Simulation summary

Crystal, Symmetry, Theory, Result
MgGe2O5, Cmcm, HSE, unit-cell volume 337.0 Å³; number of formula units Z 4; volume per atom 10.53 Å³
dinickel germanide, "P4/nmm, #129", r²SCAN, unit-cell volume (Z = 2) 72.60 Å³; volume per atom 12.10 Å³
Ca5V4O9, "C2/m, #12", GGA-PBEsol, unit-cell volume 413.6 Å³; number of atoms in the cell 36
wurtzite aluminum antimonide, -, GGA-PBEsol, unit-cell volume (4 atoms) 117.3 Å³